compound & symmetry & method & remark & result \\
\hline
neodymium orthoferrite (NdFeO$_{3}$) & Pm$\bar{3}$m & PET-OMat-S (machine-learned potential) & not the ground state & unit cell volume (Z = 1) 60.37 Å³ \\
NdHI$_{2}$ & R3m & rVV10 & not the ground state & unit cell volume (hexagonal axes, Z = 3) 345.6 Å³; volume per atom 28.80 Å³ \\
Ca$_{3}$BN$_{3}$ & P4/mmm & MS0 & - & unit cell volume 103.8 Å³; number of formula units Z 1; volume per atom 14.83 Å³ \\
Al$_{2}$Cu$_{2}$TeSe$_{3}$ & C2 & HSE06 hybrid DFT & - & unit cell volume 372.8 Å³; number of formula units Z 2 \\
PtHfTiSe$_{6}$ & P312 & DFT-LDA & - & unit cell volume 195.5 Å³; number of atoms in the cell 9 \\
Bi$_{2}$TeS$_{2}$ & Pnma & rev-vdW-DF2 & - & unit cell volume 566.4 Å³; number of atoms in the cell 20 \\
InAl2Sb3 & I-4m2 & PET-MAD-S 1.6+D3(BJ) (machine-learned potential) & - & unit cell volume (Z = 2) 368.9 Å³ \\
Mn3Zn5 & Cmmm & r2SCAN meta-GGA & - & unit cell volume (16 atoms) 225.3 Å³; volume per atom 14.08 Å³ \\
Rb2CdZnF6 & Fm-3m & r2SCAN meta-GGA & - & unit cell volume (40 atoms) 615.8 Å³; volume per atom 15.39 Å³ \\
PdRe$_{4}$V$_{2}$Ti$_{3}$ & P4/mmm & r2SCAN meta-GGA & - & unit cell volume 582.4 Å³; number of atoms in the cell 40 \\
CSiO$_{4}$ & F$\bar{4}$3m & DFT (PBEsol) & - & unit cell volume 323.7 Å³; number of formula units Z 4 \\
Hf$_{2}$Si$_{3}$Ge & Amm2 & DFT (PBEsol) & - & unit cell volume 195.2 Å³; number of formula units Z 2; volume per atom 16.26 Å³ \\